Computed values

DFT-r2SCAN run on Hf₃Ti₂Pt₃C in No. 123 finished: unit cell volume = 147.2 Å³, number of formula units Z = 1
DFT-PBEsol run on NiAl₂ in No. 164 finished: unit cell volume = 40.62 Å³, number of atoms in the cell = 3
SCC-DFTB (tight binding) run on elemental silicon-III finished: unit cell volume (16 atoms) = 296.3 Å³, volume per atom = 18.52 Å³
DFT-r2SCAN run on K2MnS2 in Ibam finished: unit cell volume (Z = 4) = 545.5 Å³
DFT-PBEsol run on BaI2 in P-62m finished: unit cell volume (Z = 3) = 359.7 Å³
r2SCAN+rVV10 run on Sb₇Te in No. 160 finished: unit cell volume (hexagonal axes) = 2272 Å³, number of atoms in the cell = 72
DFT-PBEsol run on bcc wolfram finished: unit cell volume = 31.40 Å³, number of atoms in the cell = 2
rev-vdW-DF2 run on CuBiSCl2 in Cmcm finished: unit cell volume = 433.3 Å³, number of formula units Z = 4
rVV10 run on AlPSiS in No. 156 finished: unit cell volume = 86.93 Å³, number of atoms in the cell = 4
MACE-MPA-0 (machine-learned potential) run on NiSnSb2 in P3m1 finished: unit cell volume = 115.4 Å³, number of atoms in the cell = 4, volume per atom = 28.84 Å³
DFT-r2SCAN run on Pd₃Pt₁₂Ga in No. 123 finished: unit cell volume = 241.6 Å³, number of atoms in the cell = 16
SCAN run on NbO-type tungsten mononitride finished: unit cell volume = 68.10 Å³, number of formula units Z = 3